Simulation summary

Q: What does r2SCAN+rVV10 give for Y4C2SeI2 (P-3m1)?
A: The total spin moment is 0.00 μB/formula unit.

Task: estimate the r2SCAN0 result for orthorhombic cobalt monophosphide (remark: in its own antiferromagnetic order).
Answer: total spin moment 0.00 μB/formula unit